DFT results

K₃NaNp₂S₆ (C2/m, monoclinic) by r²SCAN+rVV10 -> separation of the two highest valence bands in the VBM spin channel 0.00 eV
Cs₄Ce₃PuSe₈ (R-3m, rhombohedral) by r²SCAN+rVV10 -> separation of the two highest valence bands in the VBM spin channel 0.00 eV, depth of the opposite-spin valence-band top below the VBM 0.03 eV
UON (Pnma, orthorhombic) by r2SCAN -> separation of the two highest valence bands in the VBM spin channel 0.04 eV
Li2Ca3PuO6 (C2/m) by r2SCAN -> separation of the two highest valence bands in the VBM spin channel 0.12 eV